Calculated properties

orthorhombic PdPS (space group Pbcn, No. 60), temperature: 300 / r2SCAN+rVV10 / lattice thermal conductivity along the c axis at 300 K (BTE, r2SCAN) 35.38 W/m-K
tetragonal CuBeGaSe3 (space group I-42d, No. 122), temperature: 300 / r2SCAN+rVV10 / lattice thermal conductivity along the c axis at 300 K (BTE, r2SCAN) 8.61 W/m-K
LaAcAl2O6 (space group Fm-3m), temperature: 300 / r2SCAN meta-GGA / lattice thermal conductivity along the c axis at 300 K (BTE, r2SCAN) 9.02 W/m-K
β-NaGaO2, temperature: 300 / r2SCAN meta-GGA / lattice thermal conductivity along the c axis at 300 K (BTE, r2SCAN) 9.51 W/m-K